Calculated properties

Calculations on Nd2Mn3Cu9As7 (space group P-6) with r2SCAN meta-GGA (remark: 4f moments left out; the magnetic order is undecided) yield a magnetic moment of 4.85 μB per formula unit.